First-principles data

Nb2CSb [R-3m] / PET-OMat-S (machine-learned potential) / unit cell volume (hexagonal axes, 12 atoms) 195.0 Å³
Cs2AlF7 [Cmmm] / DFT-r2SCAN / unit cell volume 345.0 Å³ / number of formula units Z 2
Li7N2Cl [Cmcm] / DFT-r2SCAN / unit cell volume (40 atoms) 449.6 Å³
Mn5Ga6 [C2/m] / DFT-r2SCAN / unit cell volume (Z = 2) 330.7 Å³
Sc6Ni2RuIr3 [C2/m] / MACE-MPA-0 (machine-learned potential) / unit cell volume 395.0 Å³ / number of atoms in the cell 24
Ba3Pb4 [Immm] / DFT-r2SCAN / unit cell volume 574.6 Å³ / number of atoms in the cell 14
Sc3Mn2PdGe3 [Amm2] / DFT-PBEsol (remark: not the ground state) / unit cell volume (Z = 2) 288.2 Å³
InC [P63/mmc] / vdW-DF2 (remark: doubtful: it relaxed to a cell whose proportions differ from the given one's by over 8%) / unit cell volume 76.71 Å³ / number of atoms in the cell 4